DFT results

crystal  symmetry  functional  result
bilayer nickelate Ni<sub>2</sub>La<sub>3</sub>O<sub>6</sub>  -  MACE-MPA-0 (machine-learned potential)  unit cell volume 321.9 Å³; number of formula units Z 2
Ti<sub>7</sub>Pb<sub>24</sub>GeO<sub>40</sub>  P1, no. 1  r²SCANh  unit cell volume 1290 Å³; number of atoms in the cell 72
Ca<sub>2</sub>Sb<sub>2</sub>O<sub>7</sub>  C2/m, no. 12  MACE-MPA-0+D3(BJ) (machine-learned potential)  volume of the unit cell 360.7 Å³; number of atoms in the cell 22; volume per atom 16.40 Å³
Ga<sub>4</sub>N<sub>3</sub>Sb  Amm2, no. 38  PBEsol  unit-cell volume (16 atoms) 249.5 Å³
Sr<sub>2</sub>NaO<sub>6</sub>I  Fm-3m, no. 225  WC  unit cell volume (40 atoms) 541.2 Å³; volume per atom 13.53 Å³
Ti3Pt  Pm-3n  PBEsol  unit cell volume (Z = 2) 123.4 Å³; volume per atom 15.43 Å³
Cd2ZnSSe2  P3m1  Stillinger-Weber (force field)  volume of the conventional unit cell 150.3 Å³; number of atoms in the cell 6
Be<sub>3</sub>Rh<sub>2</sub>Co<sub>2</sub>Si  P-4m2, no. 115  r2SCAN  unit cell volume 80.32 Å³; number of atoms in the cell 8
Ga<sub>2</sub>InZnLa  Imm2, no. 44  r²SCAN+SOC  cell volume V 214.8 Å³; number of atoms in the cell 10
BiAgCs<sub>2</sub>Br<sub>6</sub>  Fm-3m, no. 225  r2SCAN  unit cell volume (Z = 4) 1458 Å³
SnPbSTe  Pmm2, no. 25  r2SCAN  volume of the unit cell (Z = 2) 239.7 Å³
zinc blende AlP  F-43m, no. 216  GFN1-xTB (tight binding)  unit cell volume 172.0 Å³; number of atoms in the cell 8
In<sub>5</sub>As<sub>4</sub>Sb  R3m, no. 160  PBEsol  unit-cell volume (hexagonal axes) 883.2 Å³; number of formula units Z 3; volume per atom 29.44 Å³
AlLuF<sub>6</sub>  Fm-3m, no. 225  SevenNet-0 (machine-learned potential)  cell volume 491.5 Å³; number of atoms in the cell 32; volume per atom 15.36 Å³
ReMoS<sub>4</sub>  P2<sub>1</sub>/m, no. 11  rev-vdW-DF2  cell volume V 217.3 Å³; number of formula units Z 2
MoZnCsF<sub>6</sub>  Imma, no. 74  r²SCAN+U  unit-cell volume 608.4 Å³; number of atoms in the cell 36
Na2CuSb  Cmcm  HSE06  unit cell volume (16 atoms) 398.1 Å³; volume per atom 24.88 Å³
3R-MoSSe  R3m, no. 160  PBE+D3(BJ)  cell volume (hexagonal axes, 9 atoms) 165.1 Å³; volume per atom 18.34 Å³
ZrTe<sub>5</sub>  Cmcm, no. 63  rev-vdW-DF2  cell volume V (24 atoms) 804.0 Å³
Pt<sub>2</sub>MoSe<sub>4</sub>Te<sub>2</sub>  P-3m1, no. 164  rVV10  unit-cell volume 215.1 Å³; number of formula units Z 1
NdPO4  P21/c  optB86b-vdW  unit-cell volume (Z = 4) 294.5 Å³
hcp Cd  -  PBEsol  unit cell volume 42.85 Å³; number of atoms in the cell 2
ZrY<sub>2</sub>K<sub>2</sub>Se<sub>6</sub>  C2/m, no. 12  r²SCAN+rVV10  unit cell volume 653.4 Å³; number of formula units Z 2
Mg<sub>5</sub>SrP<sub>4</sub>  I-4m2, no. 119  LAK  conventional cell volume (20 atoms) 446.6 Å³; volume per atom 22.33 Å³